DFT results

Mg₄In₁₀Ga (I4/m, no. 87) | DFT-r2SCAN | mean atoms-in-molecules (AIM) basin volume for Mg: 9.0 Å^3 | mean atoms-in-molecules (AIM) basin volume for In: 33.7 Å^3 | mean atoms-in-molecules (AIM) basin volume for Ga: 20.6 Å^3
ZnMn₂(PO₄)₂·H₂O (P2₁/c, no. 14) | r²SCAN+U | valence-band separation Ev1 − Ev2 within the VBM spin channel: 0.00 eV
ordered K₁.₅Na₀.₅FeO₄ (P-3m1, no. 164) | r²SCAN+U | in-plane (ab) electron effective mass: 4.2 m₀ | electron effective mass along [001]: 13 m₀
Mg₄TaRh₅ (P4/mmm, no. 123) | DFT-r2SCAN | cell volume per atom: 15.1 Å3/atom
SrScZn2Ga2 (P-3m1) | DFT-r2SCAN | bare plasma frequency ωpl: 3.87 eV | root mean square (RMS) electron velocity on the Fermi surface: 5.64 ×10⁵ m/s | ρ·λ: 19.7 ×10⁻¹⁶ Ω m² | lowest plasma frequency ωp: 3.12 eV | ωp,max: 4.19 eV | ρλ product along the best axis: 17.0 ×10⁻¹⁶ Ω m²
V₆Cr₂Mo₃In (Immm, no. 71) | optB86b-vdW | average DOS within approximately ±0.4 eV of the Fermi level: 0.848 states/eV per atom
Nb4CrSi3 (I4/mcm), (101) surface, ending in Nb over Si | DFT-r2SCAN | work function Φ: 4.05 eV
NbWZn₄ (F-43m, no. 216) | DFT-r2SCAN | DOS at the Fermi level: 0.38 per eV per atom